Q: What does r2SCAN meta-GGA give for tetragonal Ge3LaNi2 in I4/mmm?
A: The bulk modulus B is 112 GPa.

Task: estimate the r2SCAN meta-GGA result for WGe2 in I4/mmm.
Answer: bulk modulus B 191 GPa